{"formula": "BaBeO2", "sg": "Cmcm", "xc": "DFT-r2SCAN", "conventional cell volume [Å³]": 301.0, "number of atoms in the cell": 16}
{"formula": "BaAlInPo4", "sg": "P422", "xc": "DFT-r2SCAN", "unit cell volume [Å³]": 558.7, "number of formula units Z": 2}
{"formula": "FeCoSn4", "sg": "I422", "xc": "DFT-r2SCAN", "cell volume V [Å³]": 228.4, "number of atoms in the cell": 12, "volume per atom [Å³]": 19.03}
{"formula": "barium pyroborate", "sg": "P21/c", "xc": "DFT-r2SCAN", "conventional cell volume [Å³]": 571.0, "number of atoms in the cell": 36}
{"formula": "La3AgGeS7", "sg": "P63", "xc": "MACE-MPA-0 (machine-learned potential)", "volume of the unit cell [Å³]": 565.3, "number of atoms in the cell": 24}
{"formula": "Ti2FeRh", "sg": "Fm-3m", "xc": "DFT-PBEsol", "volume of the conventional unit cell (Z = 4) [Å³]": 216.1, "volume per atom [Å³]": 13.51}
{"formula": "Au3InSb2", "sg": "I4/mmm", "xc": "SevenNet-l3i5 (machine-learned potential)", "volume of the unit cell (12 atoms) [Å³]": 290.4}
{"formula": "Sr2AuSb", "sg": "Amm2", "xc": "PET-OMat-S (machine-learned potential)", "unit cell volume [Å³]": 261.2, "number of formula units Z": 2}